First-principles data

Within r2SCAN+rVV10, Ba₂MnZrSe₅ (Cmc2₁, orthorhombic) is found to have an average volume of barium atoms by Bader partitioning of 26.6 Å^3, an average volume of manganese atoms by Bader partitioning of 14.6 Å^3, an average volume of zirconium atoms by Bader partitioning of 14.0 Å^3 and an average volume of selenium atoms by Bader partitioning of 34.2 Å^3.

Within r2SCAN+rVV10, C₁₃H₁₁ClF₂N₂O₃ (P-1, triclinic) is found to have a volume per atom of 9.9 Å3/atom.

Within SOGGA, Cs₂RbSbF₆ (Fm-3m, cubic) is found to have a lowest ω_opt(Γ) (< 0 if imaginary) of -70.26 cm^-1, an average electronic part of the relative permittivity of 2.480, a mean long-wavelength refractive index of 1.575 and a refractive index difference n_e − n_o of 0.000.

Within r2SCAN+rVV10, CaIn₂Se₄ (R-3m, rhombohedral) is found to have a theoretical lowest direct bandgap of 0.38 eV.

Within r2SCAN, the (11-23) facet of Zr₂W₃Re (R-3m, rhombohedral) is found to have a work function of 3.98 eV.

Within LDA (VWN), W2Pt2AlCu (P21/m) (-3% biaxial strain in the (001) plane) is found to have a density of electronic states g(E) within roughly 0.4 eV on either side of the Fermi level of 0.465 states/eV per atom.

Within r2SCAN, Rh₂Cd₅ (Pbam, orthorhombic) is found to have a hyperbolic bandwidth of 0.00 eV and a mean interband ε″ (800–2500 nm) of 21.

Within r2SCAN+rVV10, Ba₈Te₄Se₃S (R-3m, rhombohedral) (300 K) is found to have a phonon frequency at which cumulative κ_lat reaches 50% of the total of 40 cm^-1 and a phonon frequency at which cumulative κ_lat reaches 90% of the total of 81 cm^-1.

Within PBEsol, TiNiCu₂ (P2₁/m, monoclinic) (-0.5% (001) biaxial strain) is found to have a density of electronic states g(E) within roughly 0.2 eV on either side of the Fermi level of 0.684 states/eV per atom, an energy difference ΔE with respect to the unstrained lattice of 0.585 meV atom⁻¹ and an average in-plane normal stress (+ tensile, − compressive) of -1.489 GPa.

Within r2SCAN, the V_As (q = 0) defect (site 6 of 8) in ordered Ga₀.₂₅Al₀.₇₅As (R3m, rhombohedral) (supercell size: 48 atoms, reference: pure elements) is found to have a defect formation enthalpy ΔH_f of 4.55 eV.

The manganese–zirconium anti-site defect pair in Zr₂MnPd (P4/mmm, tetragonal) (charge: 0) was studied in r2SCAN, where its site-exchange energy for two neighboring atoms equals 0.91 eV.

Within r2SCAN, Cu₄CdZnSn₂S₈ (P-42m, tetragonal) is found to have a high-frequency relative permittivity of 9.69, an ionic dielectric constant of 2.79, a refractive index of 3.11, a birefringence of 0.166, a reflectance R (hν < E_g) of 0.264 and an electronic polarizability volume of 58.2 Å³ per formula unit.

Within HSE06, PbBe₂(PO₄)₂ (P2₁/c, monoclinic) is found to have a theoretical bandgap energy of 6.18 eV.

Cm(SO4)F (Pnma) was studied in r2SCAN, where its Bader partial charge averaged over Cm sites equals 2.34 e, its average S Bader charge equals 4.12 e, its average O Bader charge equals -1.42 e and its average F Bader charge equals -0.78 e.

Within r2SCAN, Ti₇Ta₈WC₁₆ (P-1, triclinic) is found to have a ρ_calc of 10.52 g/cm^3, a decomposition energy ΔE_d (compound minus competing phases) of 27 meV atom⁻¹, an E_coh per atom of 7.89 eV/atom and a total density of states (TDOS) at E_F of 0.30 per eV per atom.

Within LDA, CeHCl₂ (P6₃/mmc, hexagonal) is found to have a theoretical bandgap energy of 0.00 eV.

Within r2SCAN+rVV10 with HSE06 band edges, the O_As defect in ordered InAs₀.₅P₀.₅ (I-42d, tetragonal) (in the growth environment that most promotes this defect) is found to have a formation energy (charge +1, Fermi level at VBM) of 1.15 eV, a formation energy (charge 0, Fermi level at VBM) of 1.96 eV and a formation energy (charge -1, Fermi level at VBM) of 3.06 eV.

Within r2SCAN, the Al_Ga (q = 0) defect (next to 3 P and 1 Sb) in Ga₄Al₂P₃Sb₃ (Pm, monoclinic) (periodic cell with 24 atoms) is found to have a mean outward displacement of first-shell atoms from the defect site of -0.004 angstrom and a maximum host-atom displacement of 0.016 angstrom.

Within PBEsol, Ca4Sn2Te3Se3 (C2/m) (remark: doubtful: it relaxed to a cell whose proportions differ from the given one's by over 8%) is found to have a longitudinal sound velocity v_l (polycrystalline) of 4.066 km/s, a shear sound speed (polycrystalline) of 2.318 km/s and an elastic Debye temperature θ_D of 250.7 K.

CuAlGeS₄ (I-4, tetragonal) was studied in r2SCAN, where its B/G ratio equals 1.58, its longitudinal sound velocity equals 5.33 km/s, its transverse speed of sound equals 3.12 km/s, its average sound velocity equals 3.46 km/s, its characteristic Debye temperature Θ equals 379 K and its amorphous limit of the lattice thermal conductivity equals 0.87 W/mK.

Ca₂MgCdZr₂Ti₂O₁₂ (P4₂, tetragonal) was studied in r2SCAN, where its net magnetization equals 0.00 Bohr magnetons per atom.

Within r2SCAN+rVV10 shifted to the HSE06 gap, C₂H₈NNaO₆P₂ (P-1, triclinic) is found to have a zero-frequency electronic refractive index of 1.58, a high-frequency relative permittivity of 2.51, an index of refraction n for 589 nm light of 1.60, a long-wavelength refractive-index anisotropy of 0.041, a Δn at 589 nm of 0.041 and an Abbe coefficient of 72.

The V_Mg defect in Mg₃WN₄ (Pmn2₁, orthorhombic) (Wyckoff position 2a (0, 0.16, 0)) was studied in HSE06, where its charge-state transition level (-/2-) referenced to the VBM equals 1.41 eV and its charge-state transition level (-/2-) under the CBM equals 3.41 eV.

CaTi₄Te₈ (R-3m, rhombohedral) was studied in r2SCAN+rVV10, where its logarithmic volume derivative of the magnetic moment equals 0.63 and its modulus of hydrostatic compression equals 29.5 GPa.